compound	symmetry	method	result
ScMn6Si6	P6/mmm	r2SCAN meta-GGA	cell volume 168.7 Å³; number of formula units Z 1
NbSeBr	P2_1/m	r²SCAN+rVV10	cell volume 141.6 Å³; number of atoms in the cell 6; volume per atom 23.60 Å³
ordered In0.8Ga0.2P	I-4m2	PET-OMAD-S (machine-learned potential)	cell volume (20 atoms) 485.9 Å³; volume per atom 24.29 Å³
Sn5Pb5S6Te4	Cm	DFT (PBE)	cell volume 1213 Å³; number of formula units Z 2; volume per atom 30.33 Å³
SnCdNa2S4	I-42m	r2SCAN meta-GGA	cell volume (16 atoms) 428.0 Å³; volume per atom 26.75 Å³
GaIn2Na3O6	C2/m	DFT (PBEsol)	cell volume (Z = 2) 288.1 Å³; volume per atom 12.00 Å³
TlAlO3	Pnma	HSE06 hybrid DFT	cell volume 204.6 Å³; number of atoms in the cell 20
MgPb4S4Se	C2/m	HSE06 hybrid DFT	cell volume (20 atoms) 511.2 Å³
NiVBaP2	I-4m2	r2SCAN meta-GGA	cell volume 194.8 Å³; number of atoms in the cell 10
SnHfCu2	Fm-3m	r2SCAN meta-GGA	cell volume 258.1 Å³; number of atoms in the cell 16
HfSe	P6_3/mmc	DFT (PBEsol)	cell volume (4 atoms) 74.47 Å³; volume per atom 18.62 Å³
Rh2P	Fm-3m	r2SCAN meta-GGA	cell volume (Z = 4) 167.0 Å³; volume per atom 13.92 Å³
PbPd2Y2	P4/mbm	PET-OMat-S (machine-learned potential)	cell volume (10 atoms) 228.6 Å³
ZnAu2Sc3	P4/mmm	DFT-LDA	cell volume 106.1 Å³; number of atoms in the cell 6
OsCsO3F3	R-3m	r²SCAN+rVV10	cell volume (hexagonal axes, Z = 6) 877.9 Å³
Mg2STe	P3m1	SCAN	cell volume 110.4 Å³; number of atoms in the cell 4; volume per atom 27.59 Å³
NbAlLi2O4	P6_3/mmc	r2SCAN meta-GGA	cell volume (16 atoms) 140.6 Å³
TaV5SiC3	P3m1	r2SCAN meta-GGA	cell volume (Z = 1) 119.1 Å³; volume per atom 11.91 Å³
Al2S3	R-3c	SevenNet-l3i5 (machine-learned potential)	cell volume (hexagonal axes, 30 atoms) 526.2 Å³
HgCu2SiSTe2Se	Cm	r²SCAN+rVV10	cell volume (Z = 2) 384.3 Å³
Al2PAs	P-4m2	r²SCAN+rVV10	cell volume 86.08 Å³; number of formula units Z 1
ZnMgF4	P-42_1m	SevenNet-l3i5 (machine-learned potential)	cell volume 141.1 Å³; number of formula units Z 2; volume per atom 11.76 Å³
Cu2TeCl6	R-3	rev-vdW-DF2	cell volume (hexagonal axes, Z = 3) 644.1 Å³
V2SrBa2O8	R3m	r2SCAN meta-GGA	cell volume (hexagonal axes) 594.8 Å³; number of atoms in the cell 39